DFT results

crystal; space group; system; method; mean lattice thermal conductivity at 300 K by the Boltzmann equation in HSE06, with one element's mass changed [W/(m K)]; lattice thermal conductivity in its best direction at 300 K by the Boltzmann equation in HSE06, with one element's mass changed [W/(m K)]; lattice thermal conductivity in its worst direction at 300 K by the Boltzmann equation in HSE06, with one element's mass changed [W/(m K)]; ratio of the best direction's lattice thermal conductivity to the worst's at 300 K by the Boltzmann equation in HSE06, with one element's mass changed; mean lattice thermal conductivity with one isotope of each element at 300 K by the Boltzmann equation in HSE06, with one element's mass changed [W/(m K)]; mean width of the phonons, as a share of their frequency, at 300 K by the Boltzmann equation in HSE06, with one element's mass changed [%]
BaCu2GeS4; P3_121; temperature: 300, mass of: Ba, mass: 87.6; Boltzmann equation in the hybrid HSE06, with Ba's mass set to 87.6; 1.49; 1.54; 1.39; 1.11; 1.50; 5.07